AgYSrSSe2 (space group Cmcm) by hybrid DFT (HSE06) → cell volume V (Z = 4) 590.3 Å³, volume per atom 24.60 Å³
yttrium platinum boride (YPt4B) (space group P6/mmm) by PET-OMat-S (machine-learned potential) → unit cell volume 196.6 Å³, number of atoms in the cell 12
magnesium beryllium telluride (MgBeTe2) (space group I-42d) by r2SCAN+rVV10 → unit cell volume 438.9 Å³, number of atoms in the cell 16, volume per atom 27.43 Å³
Al3CuP2Se2 (space group P-4m2) by PBEsol+U+SOC → volume of the unit cell 168.2 Å³, number of atoms in the cell 8
VAu intermetallic (space group P21/m) by DFT (r2SCAN) → volume of the conventional unit cell 62.01 Å³, number of atoms in the cell 4
palladium platinum boride (Pd2PtB2) (space group C2) by DFT (r2SCAN) → cell volume (Z = 4) 243.1 Å³
chalcopyrite GaLiSe2 by HSE06+D3 → cell volume V (16 atoms) 353.1 Å³, volume per atom 22.07 Å³
scandium indium gallium oxide (ScInGa2O6) (space group Cm) by DFT-PBEsol → volume of the conventional unit cell 232.6 Å³, number of atoms in the cell 20, volume per atom 11.63 Å³
Sc2S2Se (space group Immm) by MS-PBEl → cell volume 235.1 Å³, number of atoms in the cell 10, volume per atom 23.51 Å³
Sb2Te3 (space group C2/m) by PBE+D3(BJ) → unit cell volume 616.9 Å³, number of formula units Z 4
sodium rubidium nitride (NaRb2N) (space group C2) by WC → volume of the conventional unit cell 235.3 Å³, number of atoms in the cell 8
TiZr4SiSb2 (space group I4/mcm) by r2SCAN+rVV10 → unit cell volume (32 atoms) 641.0 Å³
barium zinc oxide (Ba3Zn2O5) (space group P21/c) by r2SCAN+rVV10 → unit-cell volume 1367 Å³, number of formula units Z 8
β-tridymite-type BeF2 (space group P63/mmc) by DFT (r2SCAN) → unit cell volume (Z = 4) 180.8 Å³
zirconium ruthenium silicide (ZrRu2Si) (space group Fm-3m) by AM05 → unit-cell volume 231.5 Å³, number of formula units Z 4
Fr3InP2 (space group Ibam) by r2SCAN+rVV10 → volume of the conventional unit cell 941.8 Å³, number of atoms in the cell 24, volume per atom 39.24 Å³
molybdenum zirconium nitride (MoZrN2) (space group P4/nmm) by DFT-PBEsol → volume of the unit cell 86.31 Å³, number of formula units Z 2
Co2PdPtCu4 (space group P4mm) by CHGNet 0.3.0 (machine-learned potential) → cell volume V 101.2 Å³, number of formula units Z 1
Sb4SSe2Te3 (space group Cm) by r2SCAN+D3(BJ) → unit cell volume 589.1 Å³, number of formula units Z 2, volume per atom 29.45 Å³
cubic BSb by PET-OMat-S (machine-learned potential) → unit-cell volume 146.7 Å³, number of atoms in the cell 8, volume per atom 18.34 Å³
HgZn3Te4 (space group P3m1) by PBEsol+D3(BJ) → conventional cell volume (8 atoms) 226.1 Å³
gallium indium nitride (GaInN2) (space group P3m1) by MACE-MPA-0 (machine-learned potential) → cell volume (4 atoms) 55.32 Å³, volume per atom 13.83 Å³
wurtzite GaN (space group P63mc) by Tersoff (force field) → unit-cell volume 45.52 Å³, number of formula units Z 2
nickel zinc gallium boride (Ni5Zn2GaB2) (space group P4/mbm) by DFT (r2SCAN) → unit cell volume 208.4 Å³, number of atoms in the cell 20, volume per atom 10.42 Å³
TlBa2PCl2 (space group P-6m2) by DFT (r2SCAN) → volume of the unit cell 209.1 Å³, number of formula units Z 1, volume per atom 34.85 Å³
SnInSiN3 (space group Pmn21) by r2SCAN+rVV10 → cell volume V (Z = 2) 171.1 Å³
SnHgCuAgS4 (space group I-4) by hybrid DFT (HSE06) → unit cell volume (Z = 2) 370.4 Å³, volume per atom 23.15 Å³
WTaPt2 (space group C2/m) by DFT (r2SCAN) → unit cell volume 125.9 Å³, number of formula units Z 2
WNiP (space group Pnma) by DFT (r2SCAN) → unit cell volume (12 atoms) 146.3 Å³
CdO (space group Fm-3m) by DFT (r2SCAN) → unit cell volume 104.2 Å³, number of formula units Z 4
Ge2Si5 (space group Imma) by GFN1-xTB (tight binding) → unit cell volume (28 atoms) 630.8 Å³, volume per atom 22.53 Å³
Heusler AlTiCo2 (space group Fm-3m) by DFT (r2SCAN) → cell volume V (16 atoms) 197.1 Å³